First-principles data

Crystal & Symmetry & System & Method & Migration energy for three-dimensional diffusion [eV] \\
\hline
Al$_8$YSr$_3$ & R3m, #160 & Al$_\text{i}$ migration, path: the easiest that leads in all three directions & r2SCAN on a learned potential's paths & 0.62 \\
ilmenite-type VCuO$_3$ & R-3, #148 & Va$_\text{Cu}$ migration, ion charge: 1, path: the easiest that leads in all three directions & r2SCAN on a learned potential's paths & 0.70 \\